DFT results

RuMo4V5 (P4/mmm) by DFT (r2SCAN) => energy above the hull (EAH) 22 meV atom⁻¹, E_coh 5.41 eV/atom, total density of states (TDOS) at E_F 0.55 per eV per atom, bare electronic specific heat coefficient γ 13.0 mJ/(mol K²), crystal density 8.71 g/cc
Zn3Mg2Ba3 (Cmcm) by DFT (r2SCAN) => energy above the hull (EAH) 36 meV atom⁻¹, E_coh 1.88 eV/atom, total density of states (TDOS) at E_F 0.63 per eV per atom, bare electronic specific heat coefficient γ 11.84 mJ/(mol K²), crystal density 4.14 g/cc